First-principles data

compound; symmetry; method; remark; KCl–KBr mixing energy (Fm3̄m endmembers as reference) [meV atom⁻¹]
ordered KBr₀.₇₅Cl₀.₂₅; Pm3̄m; r2SCAN+D3(BJ); doubtful: it includes the strain energy of another functional's geometry; 7.451